Computed values

According to DFT-r2SCAN, O₄SeSiTb₂ (Pbcm) has an electronic permittivity by r2SCAN of 4.80.

According to DFT-r2SCAN, BeCd₈Te₉ (C222) has an electronic permittivity by r2SCAN of 10.01.

According to DFT-r2SCAN, chalcopyrite As₂SiZn has an electronic permittivity by r2SCAN of 10.98. As measured, it has an electronic permittivity of 10.475 (along c).

At the DFT-r2SCAN level, AgInS₄Sn (Imma) shows an electronic permittivity by r2SCAN of 7.45.

According to DFT-r2SCAN, Bi₂S₂Se (Pnma) has an electronic permittivity by r2SCAN of 13.89.

According to DFT-r2SCAN, Ba₃Hf₂O₇ (I4/mmm) has an electronic permittivity by r2SCAN of 4.16.

According to DFT-r2SCAN, CHf₂N₄ (P-3m1) has an electronic permittivity by r2SCAN of 5.95.

According to DFT-r2SCAN, AlF₃ (Cmcm) has an electronic permittivity by r2SCAN of 1.80.

At the DFT-r2SCAN level, Cs₂SnZn (Cmcm) shows an electronic permittivity by r2SCAN of 8.50.

According to DFT-r2SCAN, HfSi5N8 (C2/m) has an electronic permittivity by r2SCAN of 4.54.

According to DFT-r2SCAN, GaO₄V (I-4) has an electronic permittivity by r2SCAN of 2.80.

At the DFT-r2SCAN level, Tl4V2O7 (P-3m1) shows an electronic permittivity by r2SCAN of 4.99.

According to DFT-r2SCAN, BaFSbSe₂ (P-1) has an electronic permittivity by r2SCAN of 5.97.

According to DFT-r2SCAN, CdCuGaS₃ (Cm) has an electronic permittivity by r2SCAN of 7.17.

At the DFT-r2SCAN level, Ge₂O₆Zr (Pbcn) shows an electronic permittivity by r2SCAN of 4.45.

At the DFT-r2SCAN level, B₃CNa (Pnma) shows an electronic permittivity by r2SCAN of 6.67.